Computed values

Within r²SCAN, HoFe2Si2 (I4/mmm) is found to have a volume of the unit cell (10 atoms) of 153.9 Å³.
Within HSE06+D3, Hf2TiS2Se4 (C2/m) is found to have a unit cell volume (Z = 2) of 423.7 Å³ and a volume per atom of 23.54 Å³.
NaSbN2 (R-3m) was studied in GGA-PBEsol, where its cell volume (hexagonal axes) equals 150.9 Å³ and its number of atoms in the cell equals 12.
In2TeS4 (I4/m) was studied in r2SCAN+rVV10, where its volume of the conventional unit cell equals 357.7 Å³ and its number of formula units Z equals 2.
Ca5ZnO6 (C2/m) was studied in r2SCAN+D3(BJ), where its unit cell volume (24 atoms) equals 309.5 Å³ and its volume per atom equals 12.90 Å³.
Within r²SCAN, Zr6CoBi2 (P-62m) is found to have a unit cell volume (9 atoms) of 198.5 Å³ and a volume per atom of 22.05 Å³.
YRh8P2 (C2/m) was studied in r²SCAN, where its unit cell volume equals 324.7 Å³, its number of atoms in the cell equals 22 and its volume per atom equals 14.76 Å³.
Within r²SCAN, β-Al2TiO5 (Cmcm) is found to have a cell volume V (32 atoms) of 324.8 Å³.
Ti6In2N (P-3m1) was studied in r2SCAN+SOC, where its unit cell volume equals 146.0 Å³ and its number of atoms in the cell equals 9.
Within PBE+D3(BJ), AuGaO2 (P4mm) is found to have a unit-cell volume (Z = 1) of 52.90 Å³ and a volume per atom of 13.22 Å³.
Within r2SCAN+rVV10, Cs2RbAsF6 (Fm-3m) is found to have a cell volume V (40 atoms) of 818.3 Å³.
Ba3SrSb2O9 (P-1) was studied in r²SCAN, where its unit cell volume equals 492.0 Å³ and its number of formula units Z equals 2.
SrGeAs2 (I-42d) was studied in r2SCAN+rVV10, where its unit cell volume (Z = 4) equals 421.1 Å³.
Within HSE06, NaAgGa2O4 (Pc) is found to have a volume of the conventional unit cell of 216.6 Å³, a number of formula units Z of 2 and a volume per atom of 13.54 Å³.
Within LDA, rock-salt indium arsenide is found to have a cell volume V (Z = 4) of 177.4 Å³.
Mn2Se3 (P-3m1) was studied in r2SCAN+rVV10, where its cell volume V equals 105.1 Å³ and its number of formula units Z equals 1.
La2TiNbGe2 (P-4m2) was studied in TM (remark: doubtful: the cell isn't fully relaxed), where its cell volume (6 atoms) equals 138.3 Å³.
SnGeBi4Te8 (C2/m) was studied in rev-vdW-DF2, where its cell volume equals 933.0 Å³, its number of formula units Z equals 2 and its volume per atom equals 33.32 Å³.
Within r²SCAN, ScTi6Ge (P-6m2) is found to have a unit cell volume (8 atoms) of 138.6 Å³.
BaIrNiAu (R3m) was studied in r2SCAN+rVV10, where its conventional cell volume (hexagonal axes) equals 271.5 Å³ and its number of atoms in the cell equals 12.
Within GGA-PBEsol, NbAu6Ag (C2/m) is found to have a cell volume (16 atoms) of 270.6 Å³.
Within GGA-PBE, Ge3Si5 (P3m1) is found to have a unit cell volume (8 atoms) of 173.3 Å³.
In6PAs4Sb (Pmm2) was studied in GGA-PBEsol, where its unit cell volume (Z = 1) equals 345.2 Å³.
Within GGA-PBE, GeBiInTe4 (P2) is found to have a unit cell volume of 493.0 Å³ and a number of formula units Z of 2.
Ta2Cu2In (I4/mmm) was studied in BEEF-vdW, where its unit cell volume equals 173.7 Å³ and its number of formula units Z equals 2.
Within SOGGA, La3Y3Bi3Te2Se (Cm) is found to have a volume of the unit cell of 725.5 Å³, a number of formula units Z of 2 and a volume per atom of 30.23 Å³.
Within GGA-PBEsol, WTi3Si2Ge2 (Pmmm) is found to have a cell volume (Z = 1) of 118.6 Å³.
Within LDA, Nb2PdTe4 (C2/m) is found to have a unit cell volume (Z = 2) of 321.0 Å³.
Within r²SCAN, ZnIn2Te4 (I-4) is found to have a cell volume (Z = 2) of 480.8 Å³.
Within LDA, pilsenite (Bi4Te3) (R-3m) is found to have a unit cell volume (hexagonal axes, 21 atoms) of 699.5 Å³.
Within GGA-PBEsol, Zr4Al7B (P-6m2) is found to have a volume of the unit cell of 202.6 Å³, a number of atoms in the cell of 12 and a volume per atom of 16.89 Å³.
TiWO4 (C2/m) was studied in GGA-PBEsol, where its cell volume (24 atoms) equals 291.0 Å³.